Simulation summary

Compound & Symmetry & System & Functional & Remark & Result \\
\hline
BeTc on top of amorphous HfO₂ & - & - & r2SCAN & a learned potential made the glass & work function of the parted electrode 4.216 eV; unrelaxed work of separation 3.220 J/m² \\
3R-WS2 & R3m & at 300 K & r2SCAN+rVV10 & - & median speed (heat carriers along the best direction) 2.5 km/s; median lifetime (heat carriers along the best direction) 66 ps \\
amorphous Zr57Al43 oxide & - & - & r2SCAN+rVV10 & a learned potential made the glass & density 4.590 g/cm³; Young's modulus 139.028 GPa; mean coordination of the cations 5.617; mean bond length 2.011 Å; formation energy -3.472 eV/atom \\
tetragonal Sn₂Pd₂Eu & P4/nmm & - & r2SCAN & - & mean Bader basin volume (Eu) 21.2 Å³; mean Bader basin volume (Pd) 23.1 Å³; mean Bader basin volume (Sn) 23.0 Å³ \\
rhombohedral YRbO₂ & R-3m & antisite Rb on the Y sublattice (Rb_Y) & r2SCAN with HSE06 band edges & further charges may be stable & zero phonon line (electron capture at charge -1) 3.45 eV; relaxation energy (electron capture at charge -1) 1.00 eV; mean phonon energy (electron capture at charge -1) 38 meV; lower bound on the Huang Rhys factor (electron capture at charge -1) 26.2; classical barrier to nonradiative capture (electron capture at charge -1) 1.49 eV; emission peak if radiative (electron capture at charge -1) 2.45 eV \\
cubic Cr₄AlZnS₈ & F-43m & temperature: 600 K & r2SCAN & - & cubic forces at classical thermal displacements percent of harmonic 25; four phonon percent of heat carrying phonons scattering 7; tunnelling percent of conductivity 5 \\
skippenite (Bi2TeSe2) & R-3m & - & r2SCAN+rVV10 & - & mean electron mass 0.18 m_e \\
monoclinic lead titanate & C2/c & interstitial Ti (Tiᵢ) & DD-RSH-CAM & further charges may be stable & transition level above valence band (+4/+3) 2.21 eV; transition level below conduction band (+4/+3) 2.54 eV; transition level above valence band (+3/+2) 3.51 eV; transition level below conduction band (+3/+2) 1.23 eV; transition level above valence band (+2/0) 3.83 eV; transition level below conduction band (+2/0) 0.92 eV \\
orthorhombic In₃PAs₂ & Cmc2₁ & - & GFN1-xTB (tight binding) & - & lowest optical phonon at the zone centre (negative if imaginary) 25.39 cm⁻¹ \\
orthorhombic Ag₄Mg₉La₁₁ & Cmmm & - & r2SCAN & the magnetic order is undecided & largest atomic moment 0.06 μB; magnetisation 0.01 T; size of the spin polarisation at Fermi level 0.00 % \\
monoclinic TiPb₄O₆ & Cc & - & r2SCAN & signs depend on the cell's orientation & piezoelectric stress coefficient (e11) 0.17 C/m²; piezoelectric stress coefficient (e12) -0.32 C/m²; piezoelectric stress coefficient (e13) 0.00 C/m²; piezoelectric stress coefficient (e15) -0.15 C/m²; piezoelectric stress coefficient (e24) 0.19 C/m²; piezoelectric stress coefficient (e26) 0.20 C/m² \\
La5Y3Se8 & R-3m & - & r2SCAN+rVV10 & - & colour CIELAB (L*) 66; colour CIELAB (a*) 3; colour CIELAB (b*) 29; colour CIELAB (C*) 29 \\
Ta5S8 & P63/mmc & (0001) surface, ending in half a plane of Ta over 4 S & r2SCAN & - & work function 4.30 eV \\
tetragonal Ag₂SrO₂ & I4₁/amd & - & r2SCAN & - & volume 16.7 Å³/atom \\
triclinic BiRbGe₂Cl₈ & P-1 & - & r2SCAN+rVV10 & - & mean Bader charge (Rb) 0.88 e; mean Bader charge (Bi) 1.77 e; mean Bader charge (Ge) 1.19 e; mean Bader charge (Cl) -0.63 e \\
monoclinic TcMnCl₆ & C2 & - & r2SCAN+U+rVV10 & - & calculated least direct gap 1.69 eV \\
triclinic V₄MgCu₃O₁₄ & P1 & - & r2SCAN+U & - & mean Bader charge (Cu) 1.32 e; mean Bader charge (Mg) 1.77 e; mean Bader charge (V) 2.31 e; mean Bader charge (O) -1.07 e \\
monoclinic gadolinium disulfide & P2₁/c & temperature: 600 K & r2SCAN & - & frequency below which heat is carried (50%) 50 cm-1; frequency below which heat is carried (90%) 134 cm-1 \\
chalcopyrite ZnGeP2 & I-42d & carriers: holes & PBEsol, with the gap widened to HSE06's & - & electronic permittivity with the gap widened to HSE06's 10.4; static permittivity with the gap widened to HSE06's 12.0 \\
Ba2CaRuSe6 & C2/m & - & PET-OMat-S (machine-learned potential) & - & volume 28.2 Å³/atom \\
hexagonal CuAgZr & P-6m2 & Nb substitutional on Zr (Nb_Zr), substitution level 1/12 & SG4 & - & density of states within about 0.4 eV of the Fermi level 0.620 states/eV per atom \\
orthorhombic BiCu₂AgSe₄ & Fmm2 & - & rVV10 & - & density of states within about 0.4 eV of the Fermi level 0.644 states/eV per atom \\
trigonal ThGaInBr₆ & P-31c & - & r2SCAN+rVV10 & - & volume 37.4 Å³/atom \\
monoclinic Ta₂Sr₃Ba₃N₆ & Pm & - & HSE06 & doubtful & mean electron mass 0.74 m_e \\